{"compound": "orthorhombic CaPd3Sn", "space_group": "Cmcm", "method": "DFT-r2SCAN", "formation energy relative to the convex hull [meV/atom]": 96, "cohesive energy [eV per atom]": 4.13, "DOS at EF [per eV per atom]": 0.46, "unenhanced Sommerfeld coefficient γ [mJ/(mol K²)]": 5.40, "crystallographic density Dx [g cm⁻³]": 8.15, "formation energy with SOC [eV per atom]": -0.602}
{"compound": "monoclinic Mg3Ni2Y2", "space_group": "C2/m", "method": "DFT-r2SCAN", "formation energy relative to the convex hull [meV/atom]": 19, "cohesive energy [eV per atom]": 3.47, "DOS at EF [per eV per atom]": 0.61, "unenhanced Sommerfeld coefficient γ [mJ/(mol K²)]": 10.08, "crystallographic density Dx [g cm⁻³]": 4.18}